Simulation summary

## PaRb3Se8 (space group No. 121)
r2SCAN+rVV10 results
average Bader volume per Rb atom: 28.8 Å^3
average Bader volume per Pa atom: 19.3 Å^3
average Bader volume per Se atom: 36.0 Å^3